According to r2SCAN with spin–orbit coupling, electrons in Sr3Sc2O6 [I4/mmm] has a thermoelectric power at 900 K and a carrier density of 1e+18 cm⁻³ of -659 uV/K, a thermoelectric power at 900 K and a carrier density of 1e+19 cm⁻³ of -461 uV/K, a thermoelectric power at 900 K and a carrier density of 1e+20 cm⁻³ of -262 uV/K and a thermoelectric power at 900 K and a carrier density of 1e+21 cm⁻³ of -77 uV/K.
According to r2SCAN with spin–orbit coupling, n-type carriers in Bi2Ge3Te6 [R3m, No. 160] (remark: The undoped crystal's own electrons and holes change the coefficient by 10 μV/K or more up to 10²⁰ per cm³ at 300 K, up to 10²⁰ at 600 K and up to 10²¹ at 900 K, and the second set's often at heavier doping and lower temperature too. Those values hang on the overlap, and on giving electrons and holes the same relaxation time. r2SCAN can close a real gap. HSE06 gives these bands no gap) has a thermoelectric power at 900 K and a carrier density of 1e+21 cm⁻³ of -64 uV/K.
At the r2SCAN with spin–orbit coupling level, n-type carriers in Cs2Al2O9P2 [P-1, No. 2] shows a thermoelectric power at 900 K and a carrier density of 1e+18 cm⁻³ of -537 uV/K, a thermoelectric power at 900 K and a carrier density of 1e+19 cm⁻³ of -340 uV/K and a thermoelectric power at 900 K and a carrier density of 1e+20 cm⁻³ of -158 uV/K.
At the HSE06 with spin–orbit coupling level, n-type carriers in ScO2 [C2/m, No. 12] shows a thermoelectric power at 900 K and a carrier density of 1e+18 cm⁻³ of -786 uV/K, a thermoelectric power at 900 K and a carrier density of 1e+19 cm⁻³ of -588 uV/K, a thermoelectric power at 900 K and a carrier density of 1e+20 cm⁻³ of -390 uV/K and a thermoelectric power at 900 K and a carrier density of 1e+21 cm⁻³ of -196 uV/K.
According to r2SCAN with spin–orbit coupling, n-type carriers in Nb2P4O15 [P21, No. 4] (remark: The electrons are so heavy that they may hop rather than move in bands, which the calculation assumes) has a thermoelectric power at 900 K and a carrier density of 1e+18 cm⁻³ of -736 uV/K, a thermoelectric power at 900 K and a carrier density of 1e+19 cm⁻³ of -537 uV/K, a thermoelectric power at 900 K and a carrier density of 1e+20 cm⁻³ of -338 uV/K and a thermoelectric power at 900 K and a carrier density of 1e+21 cm⁻³ of -133 uV/K.
At the r2SCAN with spin–orbit coupling level, holes in ordered Cd0.8Zn0.2O [I4, No. 79] (remark: The undoped crystal's own electrons and holes change the coefficient by 10 μV/K or more up to 10¹⁹ per cm³ at 300 K, up to 10²⁰ at 600 K and up to 10²⁰ at 900 K, and the second set's often at heavier doping and lower temperature too. Those values, of which some even have their sign reversed, hang on the gap, and on giving electrons and holes the same relaxation time. r2SCAN usually makes a gap too narrow. HSE06 gives these bands a gap of 1.05 eV) shows a thermoelectric power at 900 K and a carrier density of 1e+18 cm⁻³ of -63 uV/K, a thermoelectric power at 900 K and a carrier density of 1e+19 cm⁻³ of -42 uV/K, a thermoelectric power at 900 K and a carrier density of 1e+20 cm⁻³ of 200 uV/K and a thermoelectric power at 900 K and a carrier density of 1e+21 cm⁻³ of 266 uV/K.
At the r2SCAN with spin–orbit coupling level, n-type carriers in Mo2ULi2O10 [P-1, No. 2] (remark: The electrons are so heavy that they may hop rather than move in bands, which the calculation assumes) shows a thermoelectric power at 900 K and a carrier density of 1e+18 cm⁻³ of -822 uV/K, a thermoelectric power at 900 K and a carrier density of 1e+19 cm⁻³ of -623 uV/K, a thermoelectric power at 900 K and a carrier density of 1e+20 cm⁻³ of -424 uV/K and a thermoelectric power at 900 K and a carrier density of 1e+21 cm⁻³ of -225 uV/K.
According to r2SCAN with spin–orbit coupling, n-type carriers in BiAg2LaS4 [P2/m, No. 10] (remark: The undoped crystal's own electrons and holes change the coefficient by 10 μV/K or more up to 10¹⁹ per cm³ at 900 K, and the second set's often at heavier doping and lower temperature too. Those values hang on the gap, and on giving electrons and holes the same relaxation time. r2SCAN usually makes a gap too narrow. HSE06 gives these bands a gap of 1.05 eV) has a thermoelectric power at 900 K and a carrier density of 1e+18 cm⁻³ of -171 uV/K, a thermoelectric power at 900 K and a carrier density of 1e+19 cm⁻³ of -404 uV/K, a thermoelectric power at 900 K and a carrier density of 1e+20 cm⁻³ of -234 uV/K and a thermoelectric power at 900 K and a carrier density of 1e+21 cm⁻³ of -80 uV/K.
According to r2SCAN with spin–orbit coupling, n-type carriers in Sr(OH)2·H2O [Pmc21, No. 26] has a thermoelectric power at 900 K and a carrier density of 1e+18 cm⁻³ of -549 uV/K, a thermoelectric power at 900 K and a carrier density of 1e+19 cm⁻³ of -352 uV/K and a thermoelectric power at 900 K and a carrier density of 1e+20 cm⁻³ of -168 uV/K.
According to HSE06 with spin–orbit coupling, electrons in Li2VO2(PO4) [Pna21] (remark: The electrons are so heavy that they may hop rather than move in bands, which the calculation assumes) has a thermoelectric power at 900 K and a carrier density of 1e+18 cm⁻³ of -824 uV/K, a thermoelectric power at 900 K and a carrier density of 1e+19 cm⁻³ of -625 uV/K, a thermoelectric power at 900 K and a carrier density of 1e+20 cm⁻³ of -427 uV/K and a thermoelectric power at 900 K and a carrier density of 1e+21 cm⁻³ of -227 uV/K.
At the HSE06 with spin–orbit coupling level, holes in Mo2BiAgO8 [I-4, No. 82] (remark: The holes are so heavy that they may hop rather than move in bands, which the calculation assumes) shows a thermoelectric power at 900 K and a carrier density of 1e+18 cm⁻³ of 858 uV/K, a thermoelectric power at 900 K and a carrier density of 1e+19 cm⁻³ of 660 uV/K, a thermoelectric power at 900 K and a carrier density of 1e+20 cm⁻³ of 461 uV/K and a thermoelectric power at 900 K and a carrier density of 1e+21 cm⁻³ of 263 uV/K.
At the DFT-HSE06 level, electrons in TbPO4 [I41/amd] shows a thermoelectric power at 900 K and a carrier density of 1e+18 cm⁻³ of -808 uV/K, a thermoelectric power at 900 K and a carrier density of 1e+19 cm⁻³ of -610 uV/K, a thermoelectric power at 900 K and a carrier density of 1e+20 cm⁻³ of -412 uV/K and a thermoelectric power at 900 K and a carrier density of 1e+21 cm⁻³ of -219 uV/K.
At the r2SCAN with spin–orbit coupling level, n-type carriers in PbS3 [P21/m, No. 11] (remark: The undoped crystal's own electrons and holes change the coefficient by 10 μV/K or more up to 10¹⁸ per cm³ at 600 K and up to 10¹⁹ at 900 K, and the second set's often at heavier doping and lower temperature too. Those values hang on the gap, and on giving electrons and holes the same relaxation time. r2SCAN usually makes a gap too narrow. HSE06 gives these bands a gap of 0.60 eV) shows a thermoelectric power at 900 K and a carrier density of 1e+18 cm⁻³ of -42 uV/K, a thermoelectric power at 900 K and a carrier density of 1e+19 cm⁻³ of -225 uV/K, a thermoelectric power at 900 K and a carrier density of 1e+20 cm⁻³ of -196 uV/K and a thermoelectric power at 900 K and a carrier density of 1e+21 cm⁻³ of -87 uV/K.
At the r2SCAN with spin–orbit coupling level, n-type carriers in MgK6O4 [P63mc, No. 186] shows a thermoelectric power at 900 K and a carrier density of 1e+18 cm⁻³ of -568 uV/K, a thermoelectric power at 900 K and a carrier density of 1e+19 cm⁻³ of -371 uV/K, a thermoelectric power at 900 K and a carrier density of 1e+20 cm⁻³ of -184 uV/K and a thermoelectric power at 900 K and a carrier density of 1e+21 cm⁻³ of -49 uV/K.
At the HSE06 with spin–orbit coupling level, holes in ZnCu2SiTeSe3 [Cm, No. 8] shows a thermoelectric power at 900 K and a carrier density of 1e+18 cm⁻³ of 669 uV/K, a thermoelectric power at 900 K and a carrier density of 1e+19 cm⁻³ of 473 uV/K, a thermoelectric power at 900 K and a carrier density of 1e+20 cm⁻³ of 289 uV/K and a thermoelectric power at 900 K and a carrier density of 1e+21 cm⁻³ of 143 uV/K.
At the r2SCAN with spin–orbit coupling level, holes in Cd2HgTe3 [Cc, No. 9] (remark: The undoped crystal's own electrons and holes change the coefficient by 10 μV/K or more up to 10¹⁸ per cm³ at 600 K and up to 10¹⁹ at 900 K, and the second set's often at heavier doping and lower temperature too. Those values, of which some even have their sign reversed, hang on the gap, and on giving electrons and holes the same relaxation time. r2SCAN usually makes a gap too narrow. HSE06 gives these bands a gap of 0.72 eV) shows a thermoelectric power at 900 K and a carrier density of 1e+18 cm⁻³ of -85 uV/K, a thermoelectric power at 900 K and a carrier density of 1e+19 cm⁻³ of 339 uV/K, a thermoelectric power at 900 K and a carrier density of 1e+20 cm⁻³ of 220 uV/K and a thermoelectric power at 900 K and a carrier density of 1e+21 cm⁻³ of 77 uV/K.
At the r2SCAN with spin–orbit coupling level, holes in AlInZnTeSe3 [P1, No. 1] shows a thermoelectric power at 900 K and a carrier density of 1e+18 cm⁻³ of 670 uV/K, a thermoelectric power at 900 K and a carrier density of 1e+19 cm⁻³ of 473 uV/K, a thermoelectric power at 900 K and a carrier density of 1e+20 cm⁻³ of 284 uV/K and a thermoelectric power at 900 K and a carrier density of 1e+21 cm⁻³ of 126 uV/K.
According to HSE06 with spin–orbit coupling, holes in Cs2PoBr6 [Fm-3m, No. 225] has a thermoelectric power at 900 K and a carrier density of 1e+18 cm⁻³ of 758 uV/K, a thermoelectric power at 900 K and a carrier density of 1e+19 cm⁻³ of 560 uV/K, a thermoelectric power at 900 K and a carrier density of 1e+20 cm⁻³ of 361 uV/K and a thermoelectric power at 900 K and a carrier density of 1e+21 cm⁻³ of 155 uV/K.
At the r2SCAN with spin–orbit coupling level, holes in Cu2InGaS4 [I-4] (remark: The undoped crystal's own electrons and holes change the coefficient by 10 μV/K or more up to 10¹⁹ per cm³ at 900 K, and the second set's often at heavier doping and lower temperature too. Those values hang on the gap, and on giving electrons and holes the same relaxation time. r2SCAN usually makes a gap too narrow. HSE06 gives these bands a gap of 1.67 eV) shows a thermoelectric power at 900 K and a carrier density of 1e+18 cm⁻³ of 92 uV/K, a thermoelectric power at 900 K and a carrier density of 1e+19 cm⁻³ of 556 uV/K, a thermoelectric power at 900 K and a carrier density of 1e+20 cm⁻³ of 378 uV/K and a thermoelectric power at 900 K and a carrier density of 1e+21 cm⁻³ of 189 uV/K.
According to HSE06 with spin–orbit coupling, n-type carriers in monoclinic SiAs has a thermoelectric power at 900 K and a carrier density of 1e+18 cm⁻³ of -703 uV/K, a thermoelectric power at 900 K and a carrier density of 1e+19 cm⁻³ of -506 uV/K, a thermoelectric power at 900 K and a carrier density of 1e+20 cm⁻³ of -313 uV/K and a thermoelectric power at 900 K and a carrier density of 1e+21 cm⁻³ of -143 uV/K.
At the HSE06 with spin–orbit coupling level, holes in Ag3AsO4 [P-43n, No. 218] shows a thermoelectric power at 900 K and a carrier density of 1e+18 cm⁻³ of 730 uV/K, a thermoelectric power at 900 K and a carrier density of 1e+19 cm⁻³ of 592 uV/K, a thermoelectric power at 900 K and a carrier density of 1e+20 cm⁻³ of 394 uV/K and a thermoelectric power at 900 K and a carrier density of 1e+21 cm⁻³ of 199 uV/K.
According to HSE06 with spin–orbit coupling, n-type carriers in MoCa3O6 [C2/m, No. 12] has a thermoelectric power at 900 K and a carrier density of 1e+18 cm⁻³ of -769 uV/K, a thermoelectric power at 900 K and a carrier density of 1e+19 cm⁻³ of -571 uV/K, a thermoelectric power at 900 K and a carrier density of 1e+20 cm⁻³ of -374 uV/K and a thermoelectric power at 900 K and a carrier density of 1e+21 cm⁻³ of -188 uV/K.
According to r2SCAN with spin–orbit coupling, n-type carriers in Sn2Sr5P6 [Pbam, No. 55] (remark: The undoped crystal's own electrons and holes change the coefficient by 10 μV/K or more up to 10¹⁸ per cm³ at 900 K, and the second set's often at heavier doping and lower temperature too. Those values hang on the gap, and on giving electrons and holes the same relaxation time. r2SCAN usually makes a gap too narrow. HSE06 gives these bands a gap of 1.02 eV) has a thermoelectric power at 900 K and a carrier density of 1e+18 cm⁻³ of -291 uV/K, a thermoelectric power at 900 K and a carrier density of 1e+19 cm⁻³ of -330 uV/K and a thermoelectric power at 900 K and a carrier density of 1e+20 cm⁻³ of -176 uV/K.
According to r2SCAN with spin–orbit coupling, n-type carriers in RbSbO2 [C2/c, No. 15] has a thermoelectric power at 900 K and a carrier density of 1e+18 cm⁻³ of -635 uV/K, a thermoelectric power at 900 K and a carrier density of 1e+19 cm⁻³ of -437 uV/K, a thermoelectric power at 900 K and a carrier density of 1e+20 cm⁻³ of -244 uV/K and a thermoelectric power at 900 K and a carrier density of 1e+21 cm⁻³ of -89 uV/K.
At the r2SCAN with spin–orbit coupling level, holes in ordered ZnSe0.2S0.8 [P3m1, No. 156] shows a thermoelectric power at 900 K and a carrier density of 1e+18 cm⁻³ of 576 uV/K, a thermoelectric power at 900 K and a carrier density of 1e+19 cm⁻³ of 381 uV/K, a thermoelectric power at 900 K and a carrier density of 1e+20 cm⁻³ of 206 uV/K and a thermoelectric power at 900 K and a carrier density of 1e+21 cm⁻³ of 73 uV/K.
At the r2SCAN with spin–orbit coupling level, holes in Rb2SrSe2O8 [R-3m, No. 166] (remark: The holes are so heavy that they may hop rather than move in bands, which the calculation assumes) shows a thermoelectric power at 900 K and a carrier density of 1e+18 cm⁻³ of 906 uV/K, a thermoelectric power at 900 K and a carrier density of 1e+19 cm⁻³ of 708 uV/K, a thermoelectric power at 900 K and a carrier density of 1e+20 cm⁻³ of 510 uV/K and a thermoelectric power at 900 K and a carrier density of 1e+21 cm⁻³ of 312 uV/K.
At the r2SCAN with spin–orbit coupling level, holes in CuSrSbTe3 [P21/m, No. 11] (remark: The undoped crystal's own electrons and holes change the coefficient by 10 μV/K or more up to 10¹⁹ per cm³ at 600 K and up to 10²⁰ at 900 K, and the second set's often at heavier doping and lower temperature too. Those values, of which some even have their sign reversed, hang on the gap, and on giving electrons and holes the same relaxation time. r2SCAN usually makes a gap too narrow. HSE06 gives these bands a gap of 0.89 eV) shows a thermoelectric power at 900 K and a carrier density of 1e+18 cm⁻³ of -77 uV/K, a thermoelectric power at 900 K and a carrier density of 1e+19 cm⁻³ of 71 uV/K, a thermoelectric power at 900 K and a carrier density of 1e+20 cm⁻³ of 240 uV/K and a thermoelectric power at 900 K and a carrier density of 1e+21 cm⁻³ of 45 uV/K.
At the r2SCAN with spin–orbit coupling level, n-type carriers in Pd3Sr2O8 [R-3m, No. 166] (remark: The undoped crystal's own electrons and holes change the coefficient by 10 μV/K or more up to 10¹⁸ per cm³ at 600 K and up to 10¹⁹ at 900 K, and the second set's often at heavier doping and lower temperature too. Those values hang on the gap, and on giving electrons and holes the same relaxation time. r2SCAN usually makes a gap too narrow. HSE06 gives these bands a gap of 2.35 eV) shows a thermoelectric power at 900 K and a carrier density of 1e+18 cm⁻³ of -146 uV/K, a thermoelectric power at 900 K and a carrier density of 1e+19 cm⁻³ of -377 uV/K, a thermoelectric power at 900 K and a carrier density of 1e+20 cm⁻³ of -392 uV/K and a thermoelectric power at 900 K and a carrier density of 1e+21 cm⁻³ of -196 uV/K.
According to HSE06 with spin–orbit coupling, electrons in Nb4AlC3 [P63/mmc] has a thermoelectric power at 900 K and a carrier density of 1e+18 cm⁻³ of -37 uV/K, a thermoelectric power at 900 K and a carrier density of 1e+19 cm⁻³ of -37 uV/K, a thermoelectric power at 900 K and a carrier density of 1e+20 cm⁻³ of -37 uV/K and a thermoelectric power at 900 K and a carrier density of 1e+21 cm⁻³ of -37 uV/K.
According to HSE06 with spin–orbit coupling, holes in Sn4Sr4O11 [Pm, No. 6] has a thermoelectric power at 900 K and a carrier density of 1e+18 cm⁻³ of -100 uV/K, a thermoelectric power at 900 K and a carrier density of 1e+19 cm⁻³ of 395 uV/K, a thermoelectric power at 900 K and a carrier density of 1e+20 cm⁻³ of 266 uV/K and a thermoelectric power at 900 K and a carrier density of 1e+21 cm⁻³ of 86 uV/K.
At the HSE06 with spin–orbit coupling level, n-type carriers in pyrochlore Sc2Si2O7 [Fd-3m, No. 227] shows a thermoelectric power at 900 K and a carrier density of 1e+18 cm⁻³ of -896 uV/K, a thermoelectric power at 900 K and a carrier density of 1e+19 cm⁻³ of -698 uV/K, a thermoelectric power at 900 K and a carrier density of 1e+20 cm⁻³ of -500 uV/K and a thermoelectric power at 900 K and a carrier density of 1e+21 cm⁻³ of -303 uV/K.
According to HSE06 with spin–orbit coupling, electrons in LiCl·H2O [Cmcm] has a thermoelectric power at 900 K and a carrier density of 1e+18 cm⁻³ of -539 uV/K, a thermoelectric power at 900 K and a carrier density of 1e+19 cm⁻³ of -343 uV/K and a thermoelectric power at 900 K and a carrier density of 1e+20 cm⁻³ of -160 uV/K.